1. Ca2 O8 Se1 W1 (space group P2/c): r2SCAN meta-GGA volume of the unit cell 307.2 Å³, number of atoms in the cell 24
2. Be2 O4 Si1 (space group P2$_1$/c): r2SCAN meta-GGA volume of the unit cell (28 atoms) 248.4 Å³
3. hexagonal ZnS: revPBE volume of the unit cell 83.03 Å³, number of formula units Z 2
4. Cs2 F4 Mg1 (space group I4/mmm): r2SCAN meta-GGA volume of the unit cell (14 atoms) 257.5 Å³, volume per atom 18.39 Å³
5. chalcostibite-type CuSbSe$_2$: DFT (PBE) volume of the unit cell 393.1 Å³, number of atoms in the cell 16
6. ZrAgZn (space group P-62m): r2SCAN+SOC volume of the unit cell 164.1 Å³, number of atoms in the cell 9, volume per atom 18.24 Å³
7. I1 Ni1 O3 Sr2 (space group P4/nmm): r2SCAN meta-GGA volume of the unit cell 255.3 Å³, number of formula units Z 2, volume per atom 18.23 Å³
8. SrCu2In2 (space group I4/mmm): DFT (PBEsol) volume of the unit cell 214.4 Å³, number of formula units Z 2
9. Ba1 Mn2 P1 Sb1 (space group I4mm): r2SCAN meta-GGA volume of the unit cell (10 atoms) 245.6 Å³, volume per atom 24.56 Å³
10. As4 Be1 Ge2 Zn1 (space group I$\bar{4}$): r2SCAN meta-GGA volume of the unit cell (16 atoms) 337.9 Å³
11. Ti4AlSiC2 (space group P-6m2): LAK volume of the unit cell 108.9 Å³, number of atoms in the cell 8, volume per atom 13.61 Å³
12. In1 Pd1 Sn1 (space group P4$_2$/mmc): PET-MAD-S 1.6 (machine-learned potential) volume of the unit cell 132.5 Å³, number of atoms in the cell 6
13. K2Li2STe (space group P4mm): HSE06 hybrid DFT volume of the unit cell 154.2 Å³, number of formula units Z 1
14. ScInGaAl (space group Pmmm): DFT (PBEsol) volume of the unit cell (4 atoms) 73.86 Å³, volume per atom 18.47 Å³
15. Fe1 Mn1 O6 Y2 (space group P$\bar{6}$m2): MACE-MPA-0 (machine-learned potential) (remark: not the ground state) volume of the unit cell 131.4 Å³, number of formula units Z 1, volume per atom 13.14 Å³
16. Hf2 Mn1 (space group I4/mmm): vdW-DF-cx volume of the unit cell 104.0 Å³, number of atoms in the cell 6